Computed values

Q: What does r²SCAN with HSE06 band edges give for Se vacancy in CuAlSeS [I212121]?
A: The spectral width of the emission at room temperature (h⁺ capture, initial q = -1) is 0.30 eV.

Q: What does r²SCAN with HSE06 band edges give for a S-for-F substitution in Mg₂SeO₃F₂ [Pnma]?
A: The spectral width of the emission at room temperature (e⁻ capture, initial q = 0) is 0.63 eV.

Q: What does HSE give for H at an interstitial site in 2H-MoTe₂?
A: The spectral width of the emission at room temperature (h⁺ capture, initial q = 0) is 0.28 eV.

Q: What does r²SCAN+rVV10 with HSE06 band edges give for a Na monovacancy in NaRbS [P4/nmm] (remark: further charges may be stable)?
A: The spectral width of the emission at room temperature (e⁻ capture, initial q = 0) is 0.40 eV.

Q: What does r²SCAN with HSE06 band edges give for a Co-for-Hf substitution in orthorhombic perovskite HfSrO₃ [Pnma]?
A: The spectral width of the emission at room temperature (e⁻ capture, initial q = 0) is 0.56 eV.

Task: estimate the r²SCAN with HSE06 band edges result for an Al-for-Ge substitution in CaGe₄O₉ [C2] (site 4c at 0.22 0.29 0.32) (remark: further charges may be stable).
Answer: spectral width of the emission at room temperature (e⁻ capture, initial q = 0) 0.72 eV

Q: What does r²SCAN with HSE06 band edges give for Se on O's site in rutile SnO2 [P42/mnm]?
A: The spectral width of the emission at room temperature (h⁺ capture, initial q = 0) is 0.48 eV.

Task: estimate the r²SCAN with HSE06 band edges result for N vacancy in Ga2AlN3 [Imm2] (site 4d at 0 0.16 0.76).
Answer: spectral width of the emission at room temperature (h⁺ capture, initial q = 0) 0.51 eV

Q: What does r²SCAN with HSE06 band edges give for an O-for-Te substitution in Nb₃Sb₂Te₅ [I-43m] (site 12d at 0.25 0.5 0)?
A: The spectral width of the emission at room temperature (e⁻ capture, initial q = +1) is 0.17 eV.

Task: estimate the r²SCAN with HSE06 band edges result for a native S interstitial in ordered Cd₀.₇₅Zn₀.₂₅S [P-43m].
Answer: spectral width of the emission at room temperature (e⁻ capture, initial q = +1) 0.37 eV

Q: What does HSE give for P at an interstitial site in beta-Si₃N₄ (remark: further charges may be stable)?
A: The spectral width of the emission at room temperature (h⁺ capture, initial q = -1) is 0.64 eV.

Task: estimate the r²SCAN with HSE06 band edges result for Li on Ca's site in Ca6GaN5 [P63/mcm].
Answer: spectral width of the emission at room temperature (e⁻ capture, initial q = 0) 0.39 eV

Task: estimate the r²SCAN with HSE06 band edges result for interstitial Se in ZnBeSe2 [I-42d].
Answer: spectral width of the emission at room temperature (e⁻ capture, initial q = +1) 0.32 eV

Task: estimate the r²SCAN with HSE06 band edges result for a Si-for-B substitution in fluoborite (Mg₃BO₃F₃).
Answer: spectral width of the emission at room temperature (h⁺ capture, initial q = 0) 0.98 eV

Task: estimate the r²SCAN with HSE06 band edges result for a Sb-for-Ge substitution in ordered ZnGeAs₁.₅P₀.₅ [C2].
Answer: spectral width of the emission at room temperature (h⁺ capture, initial q = 0) 0.24 eV

Q: What does HSE give for a vanadium-for-Ge substitution in cristobalite-like GeSe₂ [I-42d]?
A: The spectral width of the emission at room temperature (e⁻ capture, initial q = 0) is 0.33 eV.

Q: What does r²SCAN with HSE06 band edges give for C on P's site in ZnSnP14 [Pnma] (site 8d at 0.02 0.58 0.85)?
A: The spectral width of the emission at room temperature (e⁻ capture, initial q = 0) is 0.31 eV.

Task: estimate the r²SCAN with HSE06 band edges result for Sb vacancy in CuNiSbS3 [P212121].
Answer: spectral width of the emission at room temperature (e⁻ capture, initial q = +1) 0.22 eV

Task: estimate the HSE result for a native Li interstitial in NbLi₃O₄ [I-43m] (remark: further charges may be stable).
Answer: spectral width of the emission at room temperature (h⁺ capture, initial q = 0) 0.73 eV

Q: What does r²SCAN with HSE06 band edges give for an In monovacancy in CuAu-type In₀.₅Ga₀.₅P?
A: The spectral width of the emission at room temperature (e⁻ capture, initial q = -1) is 0.25 eV.

Q: What does r²SCAN with HSE06 band edges give for N on O's site in BaAl2(P2O7)2 [P-1] (site 2i at 0.32 0.37 0.24)?
A: The spectral width of the emission at room temperature (e⁻ capture, initial q = 0) is 0.88 eV.

Q: What does r²SCAN with HSE06 band edges give for a Ba monovacancy in cubic TaYBa₂O₆ (remark: further charges may be stable; The perfect crystal gains by a distortion that a defect or a carrier set off in another calculation, so it is probably unstable at 0 K, and these numbers are for the undistorted form)?
A: The spectral width of the emission at room temperature (e⁻ capture, initial q = -1) is 0.69 eV.

Task: estimate the r²SCAN with HSE06 band edges result for a W-for-Ta substitution in TaSr₂N₃ [C2/c].
Answer: spectral width of the emission at room temperature (h⁺ capture, initial q = 0) 0.52 eV

Q: What does r²SCAN with HSE06 band edges give for a Zr-for-La substitution in La₃Ba₄F₁₇ [P1] (site 1a at 0.2 0.89 0.35)?
A: The spectral width of the emission at room temperature (h⁺ capture, initial q = 0) is 0.79 eV.